Computed values

| compound | space group | theory | result |
|---|---|---|---|
| Sr3TiO5 | P4/ncc | r²SCAN | volume of the unit cell (36 atoms) 577.8 Å³; volume per atom 16.05 Å³ |
| K4ZnAs2 | R-3m | HSE06+D3 | volume of the unit cell (hexagonal axes) 718.4 Å³; number of atoms in the cell 21; volume per atom 34.21 Å³ |
| ScAg2Zn3 | P4/mmm | r2SCAN+rVV10 | volume of the unit cell 97.08 Å³; number of formula units Z 1 |
| Al2Zr5O13 | P2/m | r2SCANh | volume of the unit cell 353.6 Å³; number of atoms in the cell 20 |
| Pt2WO5 | I41/a | r²SCAN | volume of the unit cell (32 atoms) 437.8 Å³; volume per atom 13.68 Å³ |
| MnNi6As | P4/mmm | r²SCAN | volume of the unit cell 89.76 Å³; number of atoms in the cell 8 |
| Ga2Al2BAs5 | R3m | PET-OMat-S (machine-learned potential) | volume of the unit cell (hexagonal axes) 651.9 Å³; number of atoms in the cell 30 |
| LuCu6O8 | Fm-3m | r2SCAN+U+rVV10 | volume of the unit cell 775.8 Å³; number of atoms in the cell 60 |
| C11b MoGe2 | - | r²SCAN | volume of the unit cell (6 atoms) 90.30 Å³; volume per atom 15.05 Å³ |
| Mg2NiRh5Si2 | P4/mbm | GGA-PBEsol | volume of the unit cell (Z = 2) 282.4 Å³ |
| MgLu3Y2 | P4/mmm | r²SCAN | volume of the unit cell 177.5 Å³; number of atoms in the cell 6; volume per atom 29.58 Å³ |
| Ni9Si2O15 | P1 | r2SCAN+U | volume of the unit cell 257.9 Å³; number of atoms in the cell 26 |
| FeIr2Pd | R-3m | GGA-PBEsol | volume of the unit cell (hexagonal axes, 12 atoms) 161.5 Å³ |
| KAuO2 | Cmcm | HSE | volume of the unit cell (Z = 4) 315.2 Å³ |
| Rb2ZnHgF6 | Fm-3m | LDA | volume of the unit cell 610.3 Å³; number of atoms in the cell 40 |
| Ti2Pt2GeSi | R3m | MACE-MPA-0+D3(BJ) (machine-learned potential) | volume of the unit cell (hexagonal axes) 306.5 Å³; number of formula units Z 3 |